Compound	Symmetry	Case	Functional	Remark	Result
cubic N12P6SZn4	I-43m, cubic	S self-interstitial	r2SCAN with HSE06 band edges	-	transition level above valence band (-1/-2) 4.94 eV; transition level below conduction band (-1/-2) 0.89 eV
CsTmZnTe3	Cmcm	Zr on Tm's site	r2SCAN+rVV10 with HSE06 band edges	4f levels left out	transition level above valence band (+1/0) 1.14 eV; transition level below conduction band (+1/0) 0.95 eV; transition level above valence band (0/-1) 1.86 eV; transition level below conduction band (0/-1) 0.23 eV
monoclinic Br7Cs2Ge2Rb	C2/m, monoclinic	Ba dopant on a Rb site	HSE06	-	transition level above valence band (+1/0) 1.77 eV; transition level below conduction band (+1/0) 0.00 eV
monoclinic calcium oxide CaO2	C2/c, monoclinic	missing O atom	r2SCAN with HSE06 band edges	-	transition level above valence band (0/-1) 2.25 eV; transition level below conduction band (0/-1) 2.92 eV; transition level above valence band (-1/-2) 2.50 eV; transition level below conduction band (-1/-2) 2.67 eV
RbBiCr4O14	P21/c	Sn on Bi's site	r2SCAN with HSE06 band edges	-	transition level above valence band (+1/0) 2.62 eV; transition level below conduction band (+1/0) 0.81 eV; transition level above valence band (0/-1) 2.81 eV; transition level below conduction band (0/-1) 0.61 eV
hexagonal BBi3O9Te	P63, hexagonal	Te on the Bi site	HSE06	-	transition level above valence band (+1/-3) 2.84 eV; transition level below conduction band (+1/-3) 1.19 eV
rhombohedral sodium cadmium uranium nitride Na4CdU3N8	R-3m, rhombohedral	Na on the Cd site	r2SCAN with HSE06 band edges	-	transition level above valence band (0/-1) 0.04 eV; transition level below conduction band (0/-1) 2.23 eV
hexagonal ordered W0.5Mo0.5TeSe	P-6m2, hexagonal	H at an interstitial site	HSE06	-	transition level above valence band (+1/0) 1.02 eV; transition level below conduction band (+1/0) 0.03 eV
orthorhombic ordered Mg0.25Zn0.75O	Pmn21, orthorhombic	Al dopant on a Zn site, 2a site at (0, 0.83, 0.5)	DD-RSH-CAM	-	transition level above valence band (+1/0) 4.83 eV; transition level below conduction band (+1/0) 0.06 eV
triclinic DyPSSe3	P-1, triclinic	H at an interstitial site	DD-RSH-CAM	4f levels left out	transition level above valence band (+1/-1) 1.87 eV; transition level below conduction band (+1/-1) 0.68 eV
ilmenite-type GeMgO3	R-3, rhombohedral	Ge on the Mg site	DD-RSH-CAM	further charges may be stable	transition level above valence band (+2/0) 5.28 eV; transition level below conduction band (+2/0) 2.40 eV
α-Al2O3	R-3c, rhombohedral	pair made of a Hf dopant on an Al site and a Zn dopant on an Al site	HSE06	-	transition level above valence band (+2/+1) 0.21 eV; transition level below conduction band (+2/+1) 7.90 eV; transition level above valence band (+1/0) 0.39 eV; transition level below conduction band (+1/0) 7.71 eV; transition level above valence band (0/-1) 7.33 eV; transition level below conduction band (0/-1) 0.78 eV